According to r2SCAN+D3(BJ), trigonal Sr<sub>3</sub>SSe<sub>2</sub> in P-3m1 (at a pressure of 1 GPa) has a computed smallest direct gap of 3.158 eV. According to r2SCAN+rVV10, monoclinic BeGeAsP(20-1) surface in Cc has a surface energy of 1.17 J/m².